Crystal, Space group, System, Method, Remark, Result
Y2Hf2Ni3, R-3m, on the lattice of Y2Hf2Ir3, TM, -, density of states within about 0.2 eV of the Fermi energy 0.745 states/eV per atom
BaLaMgRuO6, "I-4, No. 82", -, hybrid DFT (HSE06), -, calculated Eg (direct) 2.60 eV
Be3As2Se2, "I41/amd, No. 141", -, DFT (r2SCAN), -, calculated Eg (direct) 0.84 eV
Co3MnTe4, P-43m, -, DFT (r2SCAN), "may be too low, without LO-TO splitting", phonon cutoff frequency 230 cm^-1